Calculated properties

orthorhombic ordered Sn0.5Ge0.5Se (No. 47) by GGA-PBEsol → mean atomic volume 24 Å^3/atom
monoclinic MgO7P2V (No. 5) by r2SCAN+U → second-order elastic constant C44 109 GPa, second-order elastic constant C55 78.8 GPa, second-order elastic constant C66 54.0 GPa, second-order elastic constant C15 -0.6 GPa, second-order elastic constant C25 28.5 GPa, second-order elastic constant C35 11.3 GPa
orthorhombic Co2MnPt (No. 47) by PET-OMat-S (machine-learned potential) (remark: not the ground state) → formation energy from the elements 0.0 eV atom⁻¹
rhombohedral CoGa2O6Ti (No. 146) by HSE06 hybrid DFT → max abs(m) in Co atomic spheres 2.58 μB
monoclinic Ga8Sr3Zn3 (No. 12) by r2SCAN meta-GGA → interband ε2 at 3 eV 14, interband ε2 at 5 eV 4.7
cubic GaMo3O6 (No. 206) by r2SCAN+U → maximum magnetic moment on an individual atom 1.73 μB, saturation magnetization 0.00 T, magnetic energy difference ΔE = E_other − EFM (lowest-energy other order) -111 meV per magnetic atom
orthorhombic CMgScSnTi (No. 47) by r2SCAN+rVV10 → formation energy from the elements -0.6 eV atom⁻¹
hexagonal GaNiU (No. 189) by r2SCAN meta-GGA → density of states at the Fermi level with spin-orbit coupling 0.76 per eV per atom